First-principles data

r2SCAN gives orthorhombic MnRhAs$_2$ in Pmn2$_1$ a mean atoms-in-molecules (AIM) charge on Mn of 0.91 e, a mean atoms-in-molecules (AIM) charge on Rh of -0.17 e and a mean atoms-in-molecules (AIM) charge on As of -0.37 e.

WC gives orthorhombic MoRhCu in Imm2 a density of states N(E) averaged over approximately E$_F$ ± 0.2 eV of 0.656 states/eV per atom and a Fermi velocity averaged over the Fermi surface of 4.391 10⁵ m/s.

r2SCAN+D3(BJ) predicts that trigonal TiGe$_2$O$_6$ in P-31m has a minimum optical phonon frequency ω$_{min}$ at the Γ point (imaginary modes negative) of 165.6 cm⁻¹, an average high-frequency dielectric constant of 5.285, a directionally averaged long-wavelength refractive index of 2.299 and an optical birefringence (extraordinary minus ordinary) of 0.078.

PET-OMAD-S (machine-learned potential) predicts that rhombohedral Ga$_4$Al$_3$N$_7$ in R3m has a mean atomic volume of 8.9 Å^3/atom.

r2SCAN predicts that monoclinic Bi$_3$O$_4$Cl in C2/c has a mean on-site force constant Φ$_{ii}$ of Bi of 232 N/m, a mean on-site force constant Φ$_{ii}$ of O of 160 N/m and a mean on-site force constant Φ$_{ii}$ of Cl of 25 N/m.

HSE06+SOC gives BiOS in I4/mmm an intrinsic a-axis conductivity normalised by the relaxation time τ at 600 K of 0.0028 ×10¹⁸ per Ω m s, an intrinsic a-axis conductivity normalised by the relaxation time τ at 900 K of 0.088 ×10¹⁸ per Ω m s, an intrinsic c-axis conductivity per unit relaxation time (σ$_c$/τ) at T = 600 K of 0.00065 ×10¹⁸ per Ω m s and an intrinsic c-axis conductivity per unit relaxation time (σ$_c$/τ) at T = 900 K of 0.022 ×10¹⁸ per Ω m s.

PET-OMat-S (machine-learned potential) gives orthorhombic NiCo$_2$Sn$_2$ in Pmma a Hill-averaged shear modulus G$_H$ of 61.51 GPa, an E$_{Hill}$ of 160.8 GPa, a Hill-averaged Poisson ratio of 0.307, a longitudinal wave velocity of the polycrystalline aggregate of 4.947 km/s, a polycrystalline transverse sound velocity of 2.608 km/s and a Debye temperature from elastic wave velocities of 350.4 K.

r2SCAN+rVV10 gives monoclinic Tl$_2$DyBiS$_4$ in P2/m (remark: 4f levels left out) an energy above hull (E$_{hull}$) of 0.0 meV atom⁻¹, a crystallographic density D$_x$ of 7.19 g/cc and a formation energy per atom including spin-orbit coupling of -1.051 eV per atom.

r2SCAN+U gives CeBi2O4Te in P4/mmm a DOS(E$_F$) of 0.32 per eV per atom.

r2SCAN predicts that Ce2NiO2Se2 in P-4m2 has a 5d-projected local density of states at the Fermi level per eV per cerium atom of 0.064, a 4f-projected local density of states at the Fermi level per eV per cerium atom of 2.05, a 3d-projected local density of states at the Fermi level per eV per nickel atom of 0.56, a 2p-projected local density of states at the Fermi level per eV per oxygen atom of 0.035 and a 4p-projected local density of states at the Fermi level per eV per selenium atom of 0.19.

r2SCAN+rVV10 gives tetragonal K$_4$Tc$_2$OCl$_{10}$ in I4/mmm a separation of the two highest valence bands in the VBM spin channel of 0.00 eV.

SevenNet-l3i5 (machine-learned potential) gives tetragonal Fe$_5$PbAl$_4$ in P4/mmm (remark: without LO-TO splitting) a highest-frequency Γ mode without LO–TO splitting of 344 cm⁻¹.

r2SCAN+D3(BJ) predicts that YAgS2 in P2/m has an average high-frequency dielectric constant of 6.184 and a directionally averaged long-wavelength refractive index of 2.487.

r2SCAN predicts that rhombohedral Ba$_3$DyRhO$_6$ in R-3c (remark: 4f levels left out) has an energy above hull (E$_{hull}$) of 0.0 meV atom⁻¹ and a crystallographic density D$_x$ of 7.27 g/cc.

r2SCAN+rVV10 gives orthorhombic Sc$_2$TeS$_2$ in Immm a phonon free energy F$_{ph}$(50 K) of 36 meV atom⁻¹, a phonon free energy F$_{ph}$(100 K) of 32 meV atom⁻¹, a phonon free energy F$_{ph}$(200 K) of 15 meV atom⁻¹, a phonon free energy F$_{ph}$(298 K) of -13 meV atom⁻¹, a phonon free energy F$_{ph}$(600 K) of -140 meV atom⁻¹ and a phonon free energy F$_{ph}$(1000 K) of -368 meV atom⁻¹.

r2SCAN gives V3CoRh2 in Cmmm a 3d-projected local density of states at the Fermi level per eV per vanadium atom of 1.14, a 3d-projected local density of states at the Fermi level per eV per cobalt atom of 0.44 and a 4d-projected local density of states at the Fermi level per eV per rhodium atom of 0.39.

r2SCAN predicts that orthorhombic Sm$_7$VO$_4$Se$_8$ in Pbam has a 5d-projected electron count per Sm site in the occupied bands of 1.4, an occupied Sm 5d band center relative to the valence band maximum of -3.34 eV, a 3d-projected electron count per V site in the occupied bands of 3.3, an occupied V 3d band center relative to the valence band maximum of -2.06 eV, a 2p-projected electron count per O site in the occupied bands of 4.9 and an occupied O 2p band center relative to the valence band maximum of -4.13 eV.

r2SCAN+rVV10 predicts that Ga2MoSe6 in P1 has a crystallographic density D$_x$ of 5.27 g/cc, an energy above the lowest-energy combination of other phases of 113 meV atom⁻¹ and an energy of cohesion of 3.67 eV per atom.

r2SCAN gives Na2ZnCl4 in Pnma an electron density-of-states effective mass of 0.47 m₀, an effective conduction band density of states (300 K) of 8.1e+18 cm^-3, an energy distance from the lowest conduction band to the next of 0.61 eV, a m$_h$ of 3.7 m₀, a m$_h$* (DOS) of 4.4 m₀ and a N$_V$ (300 K) of 2.3e+20 cm^-3.

LDA gives monoclinic benzene (C$_6$H$_6$) in P2$_1$/c (at a pressure of 1 GPa) (remark: doubtful) a harmonic average of the effective mass of holes over crystal directions of 1.959 m₀.

HSE06 gives Chevrel-phase MnMo$_6$Se$_8$ in R-3 a computed energy gap of 0.00 eV.

r2SCAN predicts that monoclinic Sc$_6$SiAs$_2$S$_3$ in C2/m has an elastic constant C$_{46}$ of -9.4 GPa.

r2SCAN gives monoclinic Pt$_5$Si in C2/m a mean atomic volume of 15.2 Å^3/atom.

r2SCAN predicts that tetragonal Ni$_9$AlSn$_2$ in P4/mmm has a shear modulus G of 89.4 GPa, a Young's modulus of 232 GPa, a transverse contraction ratio of 0.30, a crystallographic density D$_x$ of 9.12 g/cc, an inverse volume compressibility of 190 GPa and a universal anisotropy index (5G_V/G$_R$ + K$_V$/K$_R$ − 6) of 0.63.